Formula	Symmetry	Functional	Remark	Result
nickel diselenide	P3̄m1, trigonal	r2SCAN+rVV10	-	magnetic moment 0.00 μB/formula unit
hafnium zirconium oxide HfZr₃O₈	P1̄, triclinic	r²SCAN	-	magnetic moment per formula unit 0.00 μB
intermetallic MnCo₂Ni₉	P4/mmm, tetragonal	HSE03	-	total magnetic moment per formula unit 15.06 μB
Cs2MgFe(CN)6	Fm-3m	r2SCAN+rVV10	-	magnetic moment 0.00 μB per formula unit
titanium niobium oxide TiNb₂O₆	P4₂nm, tetragonal	r²SCAN	-	total magnetic moment per formula unit 0.00 μB
MnAu8Ga2	C2/m	r²SCAN	-	magnetic moment per formula unit 0.00 μB
nickel rhodium hydride Ni₇Rh₄H₄	C2/m, monoclinic	r²SCAN	-	net moment per formula unit 7.55 μB
scandium manganese oxide Sc₃MnO₆	Cmc2₁, orthorhombic	PBE+U	-	total magnetic moment 0.00 μB/formula unit
intermetallic Fe₃Co₂NiSn₆	Cmmm, orthorhombic	LDA	another spin order may be lower	total spin moment per formula unit 5.05 μB
Ho₃P₂S	Immm, orthorhombic	r²SCAN	4f moments left out	net moment m per formula unit 0.00 Bohr magnetons
copper gallium chromium selenide CuGaCr₂Se₆	R3, rhombohedral	PBEsol	another spin order may be lower	net magnetic moment 4.36 μB/formula unit
intermetallic BaCdBi₂	I4/mmm, tetragonal	r2SCAN+rVV10	-	total spin moment per formula unit 0.00 μB
potassium platinum arsenide KPt₄As₂	Amm2, orthorhombic	r²SCAN	-	net moment 0.00 μB/formula unit
intermetallic Ti₂PdAl₃	R3̄m, rhombohedral	r2SCAN-L	another spin order may be lower	total spin moment per formula unit 2.13 μB
MnRuRhGe	F-43m	r²SCAN	other calculations of this phase find no net moment	total spin moment 4.08 μB per formula unit
CeHI₂	P6₃/mmc, hexagonal	HSE06+D3(BJ)	another spin order may be lower	total spin moment 1.0 μB/formula unit
CaMn₂NP	Cmcm, orthorhombic	r²SCAN	other calculations of this phase find no net moment	total spin moment 5.45 μB per formula unit
Zn₃GeP₂S₂	Pmc2₁, orthorhombic	HSE06	-	magnetic moment per formula unit 0.00 μB
yttrium neptunium phosphide YNp₅P₆	C2/m, monoclinic	r²SCAN	-	net magnetic moment 19.45 μB/formula unit
indium magnesium titanium chloride InMgTiCl₆	P312, trigonal	optB86b-vdW	another spin order may be lower	magnetic moment 1.00 μB/formula unit
Cs₂ICl	I4/mmm, tetragonal	r2SCAN+rVV10	-	net moment 0.00 μB/formula unit
intermetallic Mn₂NiAl₃	P4/mmm, tetragonal	BLYP	other calculations of this phase find no net moment	total spin moment 4.21 μB per formula unit
manganese platinum germanide MnPtGe	P6₃/mmc, hexagonal	LDA	-	magnetic moment 3.43 μB/formula unit
nickel thorium nitride NiThN₂	P4̄2₁m, tetragonal	r²SCAN	-	net moment per formula unit 0.00 μB